Simulation summary

## K3La3US8 (space group R-3m)
r²SCAN+rVV10 results
theoretical least direct gap: 0.70 eV
theoretical band gap with spin-orbit coupling: 0.51 eV